Computed values

Ni4KS4 (space group I4/m, No. 87); r2SCAN; unit cell volume 297.7 Å³; number of formula units Z 2
CuNi2InSb (space group P3m1); r2SCAN+rVV10; unit cell volume (5 atoms) 78.25 Å³
LiCrSe2 (space group P-3m1); r2SCAN+rVV10; conventional cell volume 72.68 Å³; number of atoms in the cell 4
Sn6Mg6Sr (space group Immm, No. 71); r2SCAN; volume of the conventional unit cell (26 atoms) 655.2 Å³; volume per atom 25.20 Å³
Sr2GaGeP (space group P21/m); r2SCANh; conventional cell volume (Z = 2) 284.8 Å³
AgAu3 (space group Pmm2, No. 25); PET-MAD-S 1.6 (machine-learned potential); unit cell volume 71.09 Å³; number of formula units Z 1
HfZr2Se3Te2S (space group Cm); r2SCAN+D3(BJ); volume of the conventional unit cell 495.2 Å³; number of formula units Z 2
silver(I) bromide (space group P4_2/mnm, No. 136); GFN1-xTB (tight binding); unit cell volume 264.3 Å³; number of formula units Z 4
OsMgSr2Si2 (space group P4/nmm, No. 129); PBEsol; unit cell volume (Z = 2) 280.3 Å³; volume per atom 23.36 Å³
NiMoB2 (space group Pnma, No. 62); r2SCAN; unit cell volume 147.5 Å³; number of atoms in the cell 16; volume per atom 9.220 Å³
B2 RuV (space group Pm-3m, No. 221); r2SCAN; unit cell volume 26.92 Å³; number of atoms in the cell 2
ScInAl2N4 (space group P4mm); MACE-MPA-0+D3(BJ) (machine-learned potential); conventional cell volume 83.03 Å³; number of atoms in the cell 8
Cu2PtMn (space group I4/mmm, No. 139); r2SCAN; cell volume V (8 atoms) 105.9 Å³; volume per atom 13.24 Å³
Al2CaSi2 (space group P-3m1, No. 164); PBEsol; unit cell volume (Z = 1) 103.5 Å³; volume per atom 20.70 Å³
VWHf2O8 (space group Cmmm, No. 65); SevenNet-l3i5 (machine-learned potential); conventional cell volume (Z = 2) 290.6 Å³
Mo2VN3 (space group P-6m2, No. 187); PBEsol; unit-cell volume (12 atoms) 111.9 Å³; volume per atom 9.325 Å³
Al4OsRu (space group Cmmm, No. 65); PBEsol; unit-cell volume 164.8 Å³; number of atoms in the cell 12
barium diazide (space group Fddd, No. 70); r2SCAN; cell volume V (Z = 8) 965.1 Å³
Co3MoSi4 (space group R3, No. 146); GFN1-xTB (tight binding); volume of the conventional unit cell (hexagonal axes, Z = 3) 313.4 Å³; volume per atom 13.06 Å³
Co2PtTiSi4 (space group Pm, No. 6); PBEsol; volume of the unit cell 105.6 Å³; number of atoms in the cell 8
Ba2ZrSnO6 (space group Fm-3m); PET-OMat-S (machine-learned potential); volume of the conventional unit cell 596.5 Å³; number of formula units Z 4
TlAsTe2 (space group R3m, No. 160); r2SCAN+SOC; volume of the unit cell (hexagonal axes) 375.1 Å³; number of formula units Z 3
Np2BiTl3O9 (space group P-3m1, No. 164); r2SCAN; volume of the conventional unit cell 244.3 Å³; number of formula units Z 1
ErCs3Te3 (space group C2/m, No. 12); r2SCAN+rVV10; unit cell volume (Z = 4) 1445 Å³
IrCo (space group P4/mmm, No. 123); PET-OMat-S (machine-learned potential); cell volume V 25.23 Å³; number of atoms in the cell 2
AlBeB (space group F-43m, No. 216); PBEsol; cell volume 120.7 Å³; number of atoms in the cell 12; volume per atom 10.06 Å³
TiZr2HfSi6Se2 (space group Pmma, No. 51); r2SCAN; volume of the unit cell (24 atoms) 408.7 Å³
Na3LiTe2 (space group P-4m2); r2SCAN+rVV10; unit cell volume 177.4 Å³; number of formula units Z 1; volume per atom 29.57 Å³
Ga2AlN3 (space group Imm2, No. 44); PBEsol; conventional cell volume 132.8 Å³; number of formula units Z 2
Re10Ta5TiN24 (space group C2/m, No. 12); r2SCAN; conventional cell volume 879.2 Å³; number of formula units Z 2; volume per atom 10.99 Å³
titanium(II) selenide (space group P6_3/mmc, No. 194); PBEsol; unit cell volume (Z = 2) 66.02 Å³; volume per atom 16.50 Å³
AgPt2Zr (space group I4/mmm, No. 139); r2SCAN; unit cell volume 134.4 Å³; number of atoms in the cell 8